First-principles data

[HSE06] tetragonal SrTiO₃ (I4/mcm): unit-cell volume = 236.2 Å³, number of atoms in the cell = 20
[EAM (force field)] CoNi₄Au₃ (Cmmm): unit-cell volume (Z = 2) = 212.4 Å³, volume per atom = 13.28 Å³